Computed values

r2SCAN gives Nb4SnAuC2 (C2/m) a volume of the conventional unit cell of 493.9 Å³ and a number of atoms in the cell of 32.
MACE-MPA-0 (machine-learned potential) gives Mg2ZnO3 (C2/c) a unit cell volume of 235.4 Å³ and a number of formula units Z of 4.
MACE-MPA-0 (machine-learned potential) gives Sn3Ge3Se5Te (P3m1) a unit-cell volume (12 atoms) of 320.9 Å³ and a volume per atom of 26.74 Å³.
mBEEF gives RhSn2 (Fm-3m) a volume of the unit cell (12 atoms) of 251.3 Å³.
r2SCAN gives Mn13Fe3 (Amm2) a cell volume of 431.4 Å³ and a number of formula units Z of 2.
r2SCAN+rVV10 predicts that alpha-LiBO2 has a unit cell volume (Z = 4) of 145.4 Å³.
PBEsol predicts that Sc5NO5 (C2/m) has a cell volume of 250.7 Å³, a number of atoms in the cell of 22 and a volume per atom of 11.40 Å³.
r2SCAN gives LiCaLa3Ge3 (P-31m) a volume of the conventional unit cell (16 atoms) of 456.6 Å³ and a volume per atom of 28.54 Å³.
r2SCAN predicts that La2LuScO6 (P2_1/c) has a unit cell volume of 279.6 Å³, a number of atoms in the cell of 20 and a volume per atom of 13.98 Å³.
PBEsol predicts that BaSrHfTiO6 (Pmmm) has a volume of the unit cell of 131.3 Å³ and a number of formula units Z of 1.
PBEsol predicts that NbPb2CGe2 (P3m1) has a unit-cell volume (6 atoms) of 131.6 Å³.
r2SCAN+rVV10 gives CdS2O6F2 (P-3) a cell volume (11 atoms) of 156.3 Å³.
MACE-MPA-0 (machine-learned potential) gives Ga6C3N2 (R-3m) a unit cell volume (hexagonal axes, Z = 3) of 397.9 Å³.
r2SCAN gives Al a conventional cell volume (4 atoms) of 63.71 Å³.
EAM (force field) gives Zr2PdPt3Al2 (P3m1) (remark: doubtful: it relaxed to a cell whose proportions differ from the given one's by over 8%) a unit-cell volume (Z = 1) of 148.8 Å³ and a volume per atom of 18.61 Å³.
AM05 gives B2 NiAl (Pm-3m) a cell volume (2 atoms) of 23.35 Å³.